Calculations on MgAg$_5$ [R32] with r2SCAN meta-GGA yield an Ag-4d N(E$_F$) per eV per Ag atom of 0.035.
Calculations on PdCrTiO$_6$ [P4$_2$nm] (600 K) with r2SCAN meta-GGA yield a phonon thermal conductivity in the a direction inside one 100 nm grain of 3.0 W m⁻¹ K⁻¹, a b-axis lattice thermal conductivity of a single 100 nm grain of 3.0 W m⁻¹ K⁻¹ and a lattice thermal conductivity along the c axis within a single 100 nm grain of 2.4 W m⁻¹ K⁻¹.
Calculations on Sc$_5$ZrNi$_6$ [Cmmm] with r2SCAN meta-GGA yield an unscreened free-carrier plasma energy ħω_p of 5.56 eV, a minimum unscreened ħω_p over polarizations of 5.33 eV, a lowest plasmon excitation energy of 13.40 eV, a solar absorptance α$_s$ (opaque) of 42 %, a T$_{vis}$ of a 10 nm film of 43 % and a width of the hyperbolic region of 0.00 eV.
With r2SCAN meta-GGA, we obtain for the complex formed by a lanthanum-on-hafnium substitution and an yttrium-on-hafnium substitution in ordered Hf$_{0.5}$Zr$_{0.5}$O$_2$ [Pc] (ordered alloy) (remark: the host may rearrange around La_Hf–Y_Hf(+1); the host may rearrange around La_Hf(+1)) an E$_{bind}$ for (La$_{Hf}$–Y$_{Hf}$)[+1] from La$_{Hf}$[+1] + Y$_{Hf}$[0] (> 0 is attractive) of 0.33 eV.